DFT results

compound  symmetry  system  experiment  theory  result
Sc3As2Te  P-3m1  -  -  r²SCAN+rVV10  density 5.22 g/cm3; energy relative to the most stable decomposition products 24 meV atom⁻¹; cohesive energy per atom 5.12 eV per atom; DOS(E_F) 0.27 per eV per atom
BaCa(CO3)2  P21/m  -  density = 3.65 g/cm³ (barytocalcite, calculated from X-ray cell)  DFT (r2SCAN)  density 3.70 g/cm3; cohesive energy per atom 6.08 eV per atom
Ta3Ni3IrB2  Amm2  -  -  DFT (PBE)  density 13.96 g/cm3; energy relative to the most stable decomposition products 46 meV atom⁻¹; cohesive energy per atom 7.06 eV per atom; DOS(E_F) 0.42 per eV per atom
NaY(CN2)2  C2/m  -  -  DFT (r2SCAN)  density 2.80 g/cm3; cohesive energy per atom 5.81 eV per atom
YMgTl  P-62m  -  -  DFT (r2SCAN)  density 6.94 g/cm3; cohesive energy per atom 3.09 eV per atom; DOS(E_F) 0.10 per eV per atom
Cs2MoTc2As3  Amm2  -  -  r²SCAN+rVV10  density 6.02 g/cm3; cohesive energy per atom 4.28 eV per atom; DOS(E_F) 0.209 per eV per atom
Y2Co9Ni6Cu2  P6_3/mmc  -  -  DFT (r2SCAN)  density 8.29 g/cm3; energy relative to the most stable decomposition products 47 meV atom⁻¹; cohesive energy per atom 4.66 eV per atom; DOS(E_F) 0.58 per eV per atom
Cs2S2  Immm  -  density = 3.83 g/cm³  r²SCAN+rVV10  density 3.30 g/cm3; energy relative to the most stable decomposition products 12 meV atom⁻¹; cohesive energy per atom 3.08 eV per atom
BaTa2Nb2O6  P4/mmm  -  -  DFT (r2SCAN)  density 9.05 g/cm3; energy relative to the most stable decomposition products 10 meV atom⁻¹; cohesive energy per atom 7.03 eV per atom; DOS(E_F) 0.18 per eV per atom
Cu2ZnSnS4  I-4  -  density = 4.49 g/cm³ (tetragonal, directly measured density)  DFT (PBE)  density 4.46 g/cm3; energy relative to the most stable decomposition products 5 meV atom⁻¹; cohesive energy per atom 3.41 eV per atom; DOS(E_F) 0.00 per eV per atom
half-Heusler HfPtSn  -  -  -  DFT (r2SCAN)  density 12.80 g/cm3; energy relative to the most stable decomposition products -231 meV atom⁻¹; cohesive energy per atom 6.19 eV per atom
Cd4S2TeSe  P-4m2  2 + 2 superlattice  -  DFT (PBEsol)  density 5.362 g/cm3; average distance from each atom to its closest neighbor 2.591 Å; unit-cell parameter a 4.300 Å; c lattice constant 24.13 Å; mean separation ⟨d⟩ between tellurium and its 4 closest neighbors 2.776 Å; mean separation ⟨d⟩ between selenium and its 4 closest neighbors 2.633 Å
Co2IrPtNi4Si8  Pm  -  -  DFT (PBE)  density 7.792 g/cm3; average distance from each atom to its closest neighbor 2.316 Å; unit-cell parameter a 5.241 Å; lattice constant b 3.340 Å; c lattice constant 11.74 Å; cell angle beta (conventional cell) 90.03 deg
Ca2BN2  C2/m  -  -  DFT (r2SCAN)  density 2.69 g/cm3; energy relative to the most stable decomposition products 37 meV atom⁻¹; cohesive energy per atom 5.18 eV per atom
Ti4C3S  P3m1  no spin  -  DFT (r2SCAN)  density 4.77 g/cm3; cohesive energy per atom 6.74 eV per atom; DOS(E_F) 0.161 per eV per atom
LaCoAl3  I4mm  no spin  -  DFT (r2SCAN)  density 4.82 g/cm3; cohesive energy per atom 4.26 eV per atom; DOS(E_F) 0.81 per eV per atom
Co2PdPt2  P4/mmm  -  -  DFT (r2SCAN)  density 14.85 g/cm3; cohesive energy per atom 5.09 eV per atom
K3Mo2Cl9  P6_3/m  -  -  r²SCAN+rVV10  density 2.93 g/cm3; energy relative to the most stable decomposition products -13 meV atom⁻¹; cohesive energy per atom 3.65 eV per atom
LuSbTe  P4/nmm  -  -  DFT (r2SCAN)  density 8.65 g/cm3; energy relative to the most stable decomposition products 32 meV atom⁻¹; cohesive energy per atom 4.15 eV per atom; DOS(E_F) 0.16 per eV per atom
BaPdAs  P2_13  -  -  DFT (PBEsol)  density 7.01 g/cm3; DOS(E_F) 0.30 per eV per atom
TlInO2Cl2  P2/c  -  -  r²SCAN+rVV10  density 5.82 g/cm3; energy relative to the most stable decomposition products 31 meV atom⁻¹; cohesive energy per atom 3.52 eV per atom
cubic perovskite CsCaF3  -  -  -  r²SCAN+rVV10  density 4.22 g/cm3; energy relative to the most stable decomposition products -12 meV atom⁻¹; cohesive energy per atom 4.92 eV per atom
TlSbSe2  P4/mmm  -  -  r²SCAN+rVV10  density 7.90 g/cm3; energy relative to the most stable decomposition products 284 meV atom⁻¹; cohesive energy per atom 2.74 eV per atom; DOS(E_F) 0.30 per eV per atom
Sr2AgAs2H  P3m1  -  -  DFT (r2SCAN)  density 5.04 g/cm3; energy relative to the most stable decomposition products 54 meV atom⁻¹